Formula  Symmetry  Functional  Result
CsK5F6  C2/m  DFT (r2SCAN)  electron density of states mass 0.52 m_e; effective density of conduction states at 300 K 9.4e+18 per cm³; distance to the next conduction band 1.73 eV; hole mass 20 m_e; hole density of states mass 36 m_e; effective density of valence states at 300 K 5.4e+21 per cm³
MnSrLiCl6  #5  r2SCAN+U+rVV10  electron density of states mass 4.1 m_e; effective density of conduction states at 300 K 2.1e+20 per cm³; distance to the conduction bottom of the other spin 2.73 eV; hole mass 4.3 m_e; hole density of states mass 3.4 m_e; effective density of valence states at 300 K 1.6e+20 per cm³
Bi4Mg5Ba  #164  r2SCAN+rVV10  electron density of states mass 0.91 m_e; effective density of conduction states at 300 K 2.2e+19 per cm³; distance to the next conduction band 0.35 eV; hole mass 0.32 m_e; hole density of states mass 0.52 m_e; effective density of valence states at 300 K 9.4e+18 per cm³
Eu2SBr2  #166  r2SCAN+rVV10  electron density of states mass 1.7 m_e; effective density of conduction states at 300 K 5.7e+19 per cm³; distance to the next conduction band of its spin 1.86 eV; distance to the conduction bottom of the other spin 0.49 eV; hole mass 7.0 m_e; hole density of states mass 7.0 m_e
GaMnF5  #71  r2SCAN+U  electron density of states mass 0.51 m_e; effective density of conduction states at 300 K 9.1e+18 per cm³; distance to the next conduction band of its spin 1.64 eV; hole mass 5.2 m_e; hole density of states mass 6.5 m_e; effective density of valence states at 300 K 4.2e+20 per cm³
Cs5SiP3  Pnma  r2SCAN+rVV10  electron density of states mass 2.6 m_e; effective density of conduction states at 300 K 1e+20 per cm³; distance to the next conduction band 0.00 eV; hole mass 2.9 m_e; hole density of states mass 4.0 m_e; effective density of valence states at 300 K 2e+20 per cm³
SmNdNa2S4  #10  DFT (r2SCAN)  electron density of states mass 1.0 m_e; effective density of conduction states at 300 K 2.6e+19 per cm³; distance to the next conduction band 0.02 eV; hole mass 1.4 m_e; hole density of states mass 4.6 m_e; effective density of valence states at 300 K 2.5e+20 per cm³
GdCsCl4  #2  r2SCAN+rVV10  electron density of states mass 42 m_e; effective density of conduction states at 300 K 6.7e+21 per cm³; distance to the next conduction band of its spin 0.01 eV; hole mass 5.1 m_e; hole density of states mass 7.9 m_e; effective density of valence states at 300 K 5.6e+20 per cm³
U2AgNa3Te6  #12  r2SCAN+rVV10  electron density of states mass 4.9 m_e; effective density of conduction states at 300 K 2.7e+20 per cm³; distance to the next conduction band of its spin 0.00 eV; hole mass 6.0 m_e; hole density of states mass 6.8 m_e; effective density of valence states at 300 K 4.4e+20 per cm³
Sr2BaO3  #164  DFT (r2SCAN)  electron density of states mass 1.3 m_e; effective density of conduction states at 300 K 3.7e+19 per cm³; distance to the next conduction band 2.10 eV; hole mass 1.8 m_e; hole density of states mass 7.4 m_e; effective density of valence states at 300 K 5e+20 per cm³
K2NaCoN6O12  #202  r2SCAN+U  electron density of states mass 9.4 m_e; effective density of conduction states at 300 K 7.3e+20 per cm³; distance to the next conduction band 0.00 eV; hole mass 3.2 m_e; hole density of states mass 16 m_e; effective density of valence states at 300 K 1.6e+21 per cm³
VTiInF6  #15  r2SCAN+U  electron density of states mass 29 m_e; effective density of conduction states at 300 K 3.9e+21 per cm³; distance to the next conduction band of its spin 0.00 eV; hole density of states mass 23 m_e; effective density of valence states at 300 K 2.8e+21 per cm³; distance to the next valence band of its spin 0.00 eV